Simulation summary

tetragonal Nb1 P2 S8(101) slab (P-4n2, tetragonal), outermost layer a half layer of S, subsurface P, from the bulk band edges by HSE06 → surface electron affinity 3.73 eV